DFT results

Formula & Space group & Method & Result \\
\hline
ScCu4Sn & F-43m & r2SCAN meta-GGA & cell volume (24 atoms) 349.0 Å³; volume per atom 14.54 Å³ \\
YFe$_2$B$_2$ & I4/mmm & MACE-MPA-0 (machine-learned potential) & cell volume 124.2 Å³; number of formula units Z 2 \\
La$_2$AuSi & Amm2 & HSE06 hybrid DFT & cell volume (8 atoms) 218.6 Å³ \\
La2Zn17 & R-3m & GGA-PBE & cell volume (hexagonal axes, 57 atoms) 962.7 Å³ \\
BaMgGa$_3$ & F222 & GGA-PBEsol & cell volume 460.0 Å³; number of formula units Z 4 \\
BaNi$_5$ & P6/mmm & r2SCAN meta-GGA & cell volume (6 atoms) 89.16 Å³ \\
LaAg2AlPb & P4/mmm & PET-MAD-S 1.6 (machine-learned potential) & cell volume (10 atoms) 235.4 Å³ \\
Tm$_3$Co$_2$Si$_3$ & Cmcm & r2SCAN meta-GGA & cell volume 555.5 Å³; number of formula units Z 4 \\
Sc$_3$C$_2$I & P$\bar{3}$m1 & GGA-PBE & cell volume (Z = 1) 102.9 Å³; volume per atom 17.16 Å³ \\
Mg$_5$Hf$_3$ & P4/mmm & r2SCAN meta-GGA & cell volume 179.2 Å³; number of atoms in the cell 8 \\
Sc$_2$ZnGa & P4/mmm & GGA-PBEsol & cell volume (Z = 1) 71.99 Å³; volume per atom 18.00 Å³ \\
Pb$_2$SnS$_3$ & Pmmn & r2SCAN meta-GGA & cell volume (12 atoms) 319.2 Å³; volume per atom 26.60 Å³ \\
MgCd$_3$F$_8$ & Immm & DFT-LDA & cell volume (24 atoms) 330.9 Å³; volume per atom 13.79 Å³ \\
ScMg9N2 & R3m & r2SCAN meta-GGA & cell volume (hexagonal axes, Z = 3) 677.2 Å³ \\
HfCdZn$_4$ & P4/mmm & PET-MAD-S 1.6 (machine-learned potential) & cell volume 98.56 Å³; number of formula units Z 1 \\
CsTi$_2$AsTe$_2$ & P4/mmm & r2SCAN meta-GGA & cell volume (Z = 1) 188.3 Å³ \\
YbZnSi & P6$_3$/mmc & r2SCAN meta-GGA & cell volume 116.9 Å³; number of formula units Z 2 \\
Bi$_2$YScO$_6$ & P3m1 & SevenNet-l3i5 (machine-learned potential) & cell volume (10 atoms) 142.0 Å³ \\
Ta$_2$NbRe & Fm$\bar{3}$m & DFT-LDA & cell volume (Z = 4) 262.0 Å³ \\
LiZr6BCl12 & R-3 & r2SCAN+rVV10 & cell volume (hexagonal axes, Z = 3) 1321 Å³ \\
HoAu$_2$ & I4/mmm & optB88-vdW & cell volume 124.9 Å³; number of atoms in the cell 6 \\
Tl3Ga3S3Te2Se & P31m & DFT-LDA & cell volume 318.0 Å³; number of atoms in the cell 12 \\
Pb$_2$CGe & P$\bar{4}$m2 & r2SCAN meta-GGA & cell volume (Z = 1) 100.0 Å³ \\
Ti & Fm$\bar{3}$m & LAK & cell volume 73.21 Å³; number of atoms in the cell 4 \\